ordered Sr₀.₅Ca₀.₅Te in No. 123
functional: r2SCAN+rVV10
isochoric heat capacity (50 K): 24.4 J/(mol K)
isochoric heat capacity (100 K): 40.2 J/(mol K)
isochoric heat capacity (200 K): 47.2 J/(mol K)
isochoric heat capacity (298 K): 48.6 J/(mol K)
isochoric heat capacity (600 K): 49.6 J/(mol K)
isochoric heat capacity (1000 K): 49.8 J/(mol K)

HfPd7Ge2 in I4/mmm
functional: r2SCAN
energy above hull: 31 meV/atom
cohesive energy: 4.93 eV/atom
states at Fermi level: 0.21 per eV per atom
unenhanced Sommerfeld coefficient: 5.0 mJ/(mol K²)
density: 10.99 g/cm³
formation energy with spin-orbit coupling: -0.641 eV/atom

a-(ZnO)₀.₅₀₃(SnO₂)₀.₂₅₁(In₂O₃)₀.₀₉₃(WO₃)₀.₁₅₃
functional: r2SCAN+rVV10
remark: a learned potential made the glass
vibrational entropy at 300 K: 2.66 k_B per atom
zero-point energy: 64.4 meV/atom

chalcopyrite SnBeP₂
functional: r2SCAN
volume at 300 K: 20.06 Å³/atom
density at 300 K: 3.93 g/cm³
static bulk modulus: 79 GPa
bulk modulus at 0 K: 77 GPa
bulk modulus at 300 K: 77 GPa
heat capacity at constant pressure at 300 K: 82.0 J/(mol K)

AlMo₂W in No. 131
functional: PBEsol+DMFT
electronic heat capacity coefficient γ: 4.348 mJ/(mol K²)

C₁₀H₁₄B₂Cl₄MnN₂O₄ in No. 2
functional: r2SCAN+rVV10
isochoric heat capacity (50 K): 104 J/(mol K)
isochoric heat capacity (100 K): 204 J/(mol K)
isochoric heat capacity (200 K): 311 J/(mol K)
isochoric heat capacity (298 K): 400 J/(mol K)
isochoric heat capacity (600 K): 610 J/(mol K)
isochoric heat capacity (1000 K): 740 J/(mol K)

A15 IrTi₃
functional: r2SCAN
isochoric heat capacity (50 K): 27.6 J/(mol K)
isochoric heat capacity (100 K): 62.4 J/(mol K)
isochoric heat capacity (200 K): 87.2 J/(mol K)
isochoric heat capacity (298 K): 93.6 J/(mol K)
isochoric heat capacity (600 K): 98.0 J/(mol K)
isochoric heat capacity (1000 K): 99.2 J/(mol K)

La2RuLi3 in R-3m
functional: PBEsol+DMFT
electronic heat capacity coefficient γ: 5.958 mJ/(mol K²)

Sn₅AuNi₄ in No. 123
functional: PBEsol+DMFT
electronic heat capacity coefficient γ: 15.07 mJ/(mol K²)

Co₃Zr₃Si in No. 12
functional: r2SCAN
energy above hull: 125 meV/atom
cohesive energy: 5.54 eV/atom
states at Fermi level: 0.60 per eV per atom
unenhanced Sommerfeld coefficient: 9.94 mJ/(mol K²)
density: 7.13 g/cm³

Be2GeSiP4 in I-4
functional: r2SCAN
isochoric heat capacity (50 K): 16.0 J/(mol K)
isochoric heat capacity (100 K): 54.4 J/(mol K)
isochoric heat capacity (200 K): 118.4 J/(mol K)
isochoric heat capacity (298 K): 152.8 J/(mol K)
isochoric heat capacity (600 K): 185.6 J/(mol K)
isochoric heat capacity (1000 K): 194.4 J/(mol K)

GaTi₂C MAX phase in No. 194, -1.5% equibiaxial strain in (11-20)
functional: PBEsol+DMFT
electronic heat capacity coefficient γ: 3.684 mJ/(mol K²)

beryllium silicate (Be₂SiO₄) in No. 148
functional: r2SCAN
vibrational entropy (50 K): 0.7 J/(mol K)
vibrational entropy (100 K): 7.0 J/(mol K)
vibrational entropy (200 K): 32.2 J/(mol K)
vibrational entropy (298 K): 63.0 J/(mol K)
vibrational entropy (600 K): 148.4 J/(mol K)
vibrational entropy (1000 K): 227.5 J/(mol K)
experiment: standard entropy = 64.5 J/(mol K) (phenakite, 298.15 K)

Sc4Ni2GaGe4 in C2/m
functional: r2SCAN
energy above hull: 4 meV/atom
cohesive energy: 4.78 eV/atom
states at Fermi level: 0.35 per eV per atom
unenhanced Sommerfeld coefficient: 9.1 mJ/(mol K²)
density: 5.94 g/cm³

a-(Al₂O₃)₀.₆₆₇(SiO₂)₀.₃₃₃
functional: r2SCAN+rVV10
remark: a learned potential made the glass
vibrational entropy at 300 K: 1.58 k_B per atom
zero-point energy: 94.4 meV/atom

Pd₂CuTe₄ in No. 12
functional: r2SCAN
energy above hull: 49 meV/atom
cohesive energy: 3.26 eV/atom
states at Fermi level: 0.57 per eV per atom
unenhanced Sommerfeld coefficient: 9.38 mJ/(mol K²)
density: 8.08 g/cm³
formation energy with spin-orbit coupling: -0.230 eV/atom

NaH₄PO₈S in No. 4
functional: r2SCAN+rVV10
isochoric heat capacity (50 K): 45 J/(mol K)
isochoric heat capacity (100 K): 92 J/(mol K)
isochoric heat capacity (200 K): 153 J/(mol K)
isochoric heat capacity (298 K): 198 J/(mol K)
isochoric heat capacity (600 K): 280 J/(mol K)
isochoric heat capacity (1000 K): 322 J/(mol K)

TiV2C2 in Immm, (010) surface, 4.0 Å film
functional: PBEsol+DMFT
electronic heat capacity coefficient γ: 14.270 mJ/(mol K²)

a-C₅₁H₄₉ (1.626 g/cc)
functional: r2SCAN+rVV10
remark: a learned potential made the glass
vibrational entropy at 300 K: 0.710 k_B per atom
zero-point energy: 236 meV/atom

CaPdP in Amm2
functional: PBEsol+DMFT
electronic heat capacity coefficient γ: 3.129 mJ/(mol K²)

NbV5Mo2 in I4/mmm
functional: r2SCAN
energy above hull: 63 meV/atom
cohesive energy: 5.17 eV/atom
states at Fermi level: 1.01 per eV per atom
unenhanced Sommerfeld coefficient: 19.12 mJ/(mol K²)
density: 7.74 g/cm³

AlGa₂SbAs₂ in No. 8
functional: PET-OMAD-S (machine-learned potential)
lowest optical phonon at the zone centre (negative if imaginary): 66.29 cm⁻¹
mean linear thermal expansion coefficient at 300 K: 5.060 10⁻⁶/K
mean Grüneisen parameter at 300 K: 0.574
heat capacity at constant pressure at 300 K: 139.14 J/(mol K)
entropy at 298.15 K: 202.20 J/(mol K)

Cu₄SrSi₂ in No. 140
functional: r2SCAN
energy above hull: 48 meV/atom
cohesive energy: 4.05 eV/atom
states at Fermi level: 0.29 per eV per atom
unenhanced Sommerfeld coefficient: 4.76 mJ/(mol K²)
density: 6.18 g/cm³

C₄H₂₀MnN₂O₁₀S₂ in No. 2
functional: r2SCAN+U+rVV10
vibrational entropy (50 K): 39 J/(mol K)
vibrational entropy (100 K): 129 J/(mol K)
vibrational entropy (200 K): 292 J/(mol K)
vibrational entropy (298 K): 433 J/(mol K)
vibrational entropy (600 K): 784 J/(mol K)
vibrational entropy (1000 K): 1131 J/(mol K)